DFT results

When Mg2Cr5C3 (P21/m) is calculated with r2SCAN, the density is 4.85 g/cm³, the energy above competing phases is 70 meV/atom, the cohesive energy is 4.30 eV/atom and the states at Fermi level is 0.46 per eV per atom.

We ran BLYP on CrCo$_{3}$S$_{4}$ (chromium cobalt sulfide) (P-43m) ((001)-plane biaxial strain: +2%) (remark: doubtful: the average over energy may be far from the value at the Fermi level itself, and can even change the other way) and found that its density of states within about 0.2 eV of the Fermi level is 0.886 states/eV per atom.

When Sc3Cu2Al (P4/mmm) is calculated with mBEEF, the density of states within about 0.4 eV of the Fermi level is 0.621 states/eV per atom.

When Ni$_{2}$AgCu$_{5}$ intermetallic (Pmm2) (-2% [100] uniaxial strain) is calculated with PBEsol, the density of states within about 0.2 eV of the Fermi level is 0.506 states/eV per atom, the energy relative to the unstrained cell is 2.578 meV/atom and the uniaxial stress, positive in tension is -3.645 GPa.

When C$_{12}$H$_{12}$CuN$_{8}$ (P-1) is calculated with HSE06, the calculated band gap is 2.70 eV.

We ran r2SCAN on Ba$_{2}$Zn$_{3}$Al intermetallic (Cm) and found that its energy of formation is -0.22 eV per atom.

We ran r2SCAN+rVV10 with HSE06 band edges on SrO(100) contacted by MoP(10-10) (remark: this method failed a lab check: a barrier's change between two metals on one substrate) and found that its electron barrier is 3.72 eV and its hole barrier is 1.05 eV.

We ran r2SCAN+rVV10 on CuAu$_{2}$GeTe$_{4}$ (I-4) and found that its field gradient's asymmetry (Te) is 0.31.